{"formula": "pyrite-type PdSb2", "case": "(110) slab, terminated by Sb over PdSb", "xc": "DFT (r2SCAN)", "work function [eV]": 4.63}
{"formula": "HfZrAu", "sg": "I4mm", "case": "(103) surface, ending in Hf over ZrAu", "xc": "DFT (r2SCAN)", "work function [eV]": 4.02}